Within r2SCAN with HSE06 band edges, the point defect Oᵢ in KLi₄NbO₅ (P-1) (in the growth environment that most promotes this defect) is found to have a ΔE_f(q = +2) with the Fermi energy at the VBM of 0.57 eV, a ΔE_f(q = +1) with the Fermi energy at the VBM of 1.18 eV, a ΔE_f(q = 0) with the Fermi energy at the VBM of 1.84 eV, a ΔE_f(q = -1) with the Fermi energy at the VBM of 4.72 eV and a ΔE_f(q = -2) with the Fermi energy at the VBM of 7.86 eV. Within r2SCAN with HSE06 band edges, the point defect Si_N in Hf₂N₂O (P1) (under growth conditions most conducive to the defect, on the 1a site at (0.98, 0.2, 0.92)) (remark: further charges may be stable) is found to have a ΔE_f(q = +3) with the Fermi energy at the VBM of 0.34 eV, a ΔE_f(q = +2) with the Fermi energy at the VBM of 2.49 eV, a ΔE_f(q = +1) with the Fermi energy at the VBM of 4.04 eV, a ΔE_f(q = 0) with the Fermi energy at the VBM of 6.40 eV and a ΔE_f(q = -1) with the Fermi energy at the VBM of 8.57 eV. Within r2SCAN with HSE06 band edges, Nb on Si's site in ZnSiAsP (Cc) (in the growth that favours it most) is found to have a ΔE_f(q = +1) with the Fermi energy at the VBM of 1.72 eV, a ΔE_f(q = 0) with the Fermi energy at the VBM of 2.29 eV, a ΔE_f(q = -1) with the Fermi energy at the VBM of 3.60 eV and a ΔE_f(q = -2) with the Fermi energy at the VBM of 6.09 eV. Within r2SCAN with HSE06 band edges, Zn vacancy in chalcopyrite ZnGeP2 (I-42d) (in the growth that favours it most) (remark: further charges may be stable) is found to have a ΔE_f(q = +1) with the Fermi energy at the VBM of 1.95 eV, a ΔE_f(q = 0) with the Fermi energy at the VBM of 2.48 eV and a ΔE_f(q = -2) with the Fermi energy at the VBM of 3.29 eV. Ge on B's site in PrBO3 (Pnma) (in the growth that favours it most) was studied in r2SCAN with HSE06 band edges (remark: further charges may be stable), where its ΔE_f(q = +1) with the Fermi energy at the VBM equals -0.54 eV, its ΔE_f(q = 0) with the Fermi energy at the VBM equals 2.94 eV and its ΔE_f(q = -1) with the Fermi energy at the VBM equals 6.32 eV. Within r2SCAN with HSE06 band edges, the point defect Vac_Sr in N₃Sr₂V (C2/c) (8f position, fractional coordinates 0.25, 0.2, 0.85, synthesis conditions most favouring the defect) is found to have a ΔE_f(q = +1) with the Fermi energy at the VBM of 3.41 eV and a ΔE_f(q = -2) with the Fermi energy at the VBM of 5.17 eV. Bi vacancy in BiTeO4 (C2) (site 4c at 0.23 0.51 0.1, in the growth that favours it most) was studied in r2SCAN with HSE06 band edges (remark: further charges may be stable), where its ΔE_f(q = +3) with the Fermi energy at the VBM equals 3.68 eV, its ΔE_f(q = +1) with the Fermi energy at the VBM equals 3.53 eV, its ΔE_f(q = 0) with the Fermi energy at the VBM equals 5.05 eV and its ΔE_f(q = -1) with the Fermi energy at the VBM equals 6.60 eV. Within r2SCAN+rVV10 with HSE06 band edges, the point defect Ba_Sc in AgBaScSe₃ (P2₁/m) (in the growth environment that most promotes this defect) is found to have a ΔE_f(q = 0) with the Fermi energy at the VBM of 1.96 eV and a ΔE_f(q = -1) with the Fermi energy at the VBM of 1.99 eV. Within r2SCAN+rVV10 with HSE06 band edges, the point defect Hᵢ in cinnabar (HgS) (in the growth environment that most promotes this defect) is found to have a ΔE_f(q = +1) with the Fermi energy at the VBM of -0.03 eV and a ΔE_f(q = -1) with the Fermi energy at the VBM of 3.82 eV. The point defect V_Sn in inverse spinel O₄SnZn₂ (Imma) (in the growth environment that most promotes this defect) was studied in r2SCAN with HSE06 band edges (remark: further charges may be stable), where its ΔE_f(q = +1) with the Fermi energy at the VBM equals 5.83 eV, its ΔE_f(q = 0) with the Fermi energy at the VBM equals 6.53 eV, its ΔE_f(q = -1) with the Fermi energy at the VBM equals 7.70 eV, its ΔE_f(q = -2) with the Fermi energy at the VBM equals 8.97 eV, its ΔE_f(q = -3) with the Fermi energy at the VBM equals 11.06 eV and its ΔE_f(q = -4) with the Fermi energy at the VBM equals 13.72 eV. Within r2SCAN with HSE06 band edges, the point defect Mg_Zn in ordered Mg₀.₇₅Zn₀.₂₅O (Cmmm) (in the growth environment that most promotes this defect) (remark: Its formation energy is below zero at every Fermi level, so either the crystal takes up this defect in bulk, or a competing phase that would limit it isn't listed) is found to have a ΔE_f(q = 0) with the Fermi energy at the VBM of -0.29 eV. The point defect Cr_Ca in antifluorite Ca₂Ge (in the growth environment that most promotes this defect) was studied in r2SCAN with HSE06 band edges, where its ΔE_f(q = +3) with the Fermi energy at the VBM equals 1.53 eV, its ΔE_f(q = +2) with the Fermi energy at the VBM equals 1.22 eV, its ΔE_f(q = +1) with the Fermi energy at the VBM equals 1.36 eV, its ΔE_f(q = 0) with the Fermi energy at the VBM equals 1.77 eV and its ΔE_f(q = -1) with the Fermi energy at the VBM equals 2.47 eV.